| crystal | symmetry | theory | absolute difference between the RPA and DFT formation energies [eV/atom] |
|---|---|---|---|
| Y3Ru2Cd | P4/mmm | derived from ABINIT (r2SCAN) and from the RPA on formation and cohesion (on r2SCAN's orbitals) | 0.041 |